First-principles data

We ran PBE+D3(BJ) on Bi<sub>2</sub>OS<sub>2</sub> (P4/nmm, #129) and found that its unit cell volume is 216.0 Å³ and its number of atoms in the cell is 10.
When Ba<sub>4</sub>Ag<sub>4</sub>ZnCoO<sub>4</sub>Se<sub>4</sub> (Cmmm, #65) is calculated with DFT-PBEsol, the unit cell volume is 687.2 Å³ and the number of atoms in the cell is 36.
We ran rev-vdW-DF2 on La<sub>2</sub>H<sub>2</sub>Te<sub>2</sub>SeS (Pm, #6) and found that its unit cell volume is 214.9 Å³ and its number of atoms in the cell is 8.
We ran DFT (LDA) on Co<sub>2</sub>Au<sub>2</sub>In<sub>3</sub>Al<sub>3</sub> (Pm, #6) and found that its unit cell volume is 169.4 Å³ and its number of atoms in the cell is 10.
When Ta<sub>4</sub>C<sub>2</sub>SbP (P-6m2, #187) is calculated with DFT (r2SCAN), the conventional cell volume (8 atoms) is 116.7 Å³.
When ZnInAsTe (I212121) is calculated with r2SCAN+rVV10, the cell volume is 449.9 Å³ and the number of atoms in the cell is 16.
When NbTa2C2 (R-3m) is calculated with PET-OMAD-S (machine-learned potential), the unit cell volume (hexagonal axes, 15 atoms) is 188.9 Å³.
We ran DFT (r2SCAN) on Hf15In4Al (P4/mmm) and found that its unit cell volume is 424.2 Å³ and its number of formula units Z is 1.
We ran GAM on MgHgSn<sub>2</sub>As<sub>4</sub> (I-4, #82) and found that its volume of the conventional unit cell is 486.3 Å³, its number of atoms in the cell is 16 and its volume per atom is 30.39 Å³.
We ran PET-OMat-S (machine-learned potential) on ZrSiC<sub>2</sub> (P6<sub>3</sub>mc, #186) and found that its cell volume V (8 atoms) is 108.5 Å³.
We ran DFT-PBEsol on Na<sub>2</sub>KTlF<sub>6</sub> (Fm-3m, #225) and found that its conventional cell volume (Z = 4) is 771.3 Å³ and its volume per atom is 19.28 Å³.
When Y<sub>2</sub>Ni<sub>3</sub>TlGe<sub>4</sub> (P-4m2, #115) is calculated with DFT (r2SCAN), the cell volume is 174.0 Å³ and the number of formula units Z is 1.
We ran OFR2 on Ni5CdP (P4/mmm) and found that its volume of the unit cell is 84.12 Å³ and its number of formula units Z is 1.
When ZrTiSi4 (F222) is calculated with DFT-PBE, the unit cell volume (24 atoms) is 372.2 Å³.
We ran rev-vdW-DF2 on PtReS4 (P2/m) and found that its volume of the conventional unit cell is 108.2 Å³ and its number of atoms in the cell is 6.
When ErTaC<sub>2</sub> (R-3m, #166) is calculated with SevenNet-0 (machine-learned potential), the unit cell volume (hexagonal axes, Z = 3) is 157.2 Å³ and the volume per atom is 13.10 Å³.